formula  symmetry  functional  formation energy [eV per atom]
PbGa2UI8  P2/m  r²SCAN+U  -0.72
Y3Mg4Pd4  Immm, #71  r2SCAN meta-GGA  -0.65